DFT results

PET-OMat-S (machine-learned potential) run on Ga4Al2PAs5 (space group Cm, No. 8) finished: volume of the unit cell (24 atoms) = 557.2 Å³